Computed values

[r²SCAN] PdPtAsI in P3m1: conventional cell volume (Z = 1) = 85.20 Å³
[r²SCAN] SrAlB2O6 in R-3: unit cell volume (hexagonal axes, Z = 3) = 325.5 Å³
[r2SCAN+rVV10] PdNiGeSi in Pmc21: unit-cell volume (8 atoms) = 111.2 Å³, volume per atom = 13.91 Å³
[PET-OMat-S (machine-learned potential)] Ba4Pd4Li3AgZn4 in R3m: conventional cell volume (hexagonal axes, 48 atoms) = 1214 Å³
[r2SCAN+rVV10] LaGaSe2 in C2: unit cell volume = 393.8 Å³, number of atoms in the cell = 16
[r²SCAN] Li2IrIn in F-43m: volume of the unit cell = 245.6 Å³, number of atoms in the cell = 16
[HSE] Sr2ZnO3 in Immm: cell volume = 180.6 Å³, number of formula units Z = 2
[HSE] Na2LiAu3C6 in R32: cell volume (hexagonal axes) = 725.9 Å³, number of atoms in the cell = 36, volume per atom = 20.16 Å³
[HSEsol] Rb2AgI3 in Pnma: unit-cell volume = 981.6 Å³, number of formula units Z = 4
[GGA-PBEsol] Mg2SSe in P-4m2: unit cell volume (4 atoms) = 97.10 Å³, volume per atom = 24.28 Å³
[r2SCAN+rVV10] AcAg2Bi2 in P4/nmm: unit cell volume (10 atoms) = 280.1 Å³, volume per atom = 28.01 Å³
[r²SCAN] TiNb4 in I4/m: unit-cell volume = 178.3 Å³, number of atoms in the cell = 10
[GGA-PBE] Hf3TiO8 in P2/m: unit cell volume (12 atoms) = 147.4 Å³
[GGA-PBEsol] Sc2GeTe4 in I-4m2: unit-cell volume = 389.3 Å³, number of formula units Z = 2
[PET-MAD-S 1.6+D3(BJ) (machine-learned potential)] AlBNP in P-6m2: volume of the unit cell = 63.68 Å³, number of atoms in the cell = 4
[AM05] CaMg2La in Immm: unit cell volume = 241.7 Å³, number of formula units Z = 2
[r²SCAN] SrZr(BO3)2 in P6_3/m: cell volume (20 atoms) = 246.8 Å³
[GGA-PBEsol] Al3PAs2 in Imm2: volume of the conventional unit cell (Z = 2) = 264.7 Å³, volume per atom = 22.06 Å³
[r²SCAN] SrBiCo2O6 in P1: unit cell volume = 113.3 Å³, number of formula units Z = 1
[LDA] KYS2 in P-3m1: volume of the unit cell = 98.23 Å³, number of formula units Z = 1
[GGA-PBEsol] YSc3P4 in R-3m: cell volume V (hexagonal axes, Z = 3) = 457.6 Å³, volume per atom = 19.07 Å³
[GGA-PBEsol] cubic CaGeO3 perovskite in Pm-3m: unit-cell volume = 52.24 Å³, number of atoms in the cell = 5, volume per atom = 10.45 Å³
[GGA-PBEsol] NaKInGaF6 in F-43m: cell volume V = 577.3 Å³, number of formula units Z = 4
[HSE] monoclinic gallium(III) sulfide in Cc: conventional cell volume (20 atoms) = 439.7 Å³